Computed values

Compound; Space group; Theory; Result
NaMg₂As₂H; P4mm, tetragonal; DFT-PBE; energy of formation -0.39 eV per atom
Hf₄B₂O; P3̄m1, trigonal; DFT-r2SCAN; volume 14.0 Å³ per atom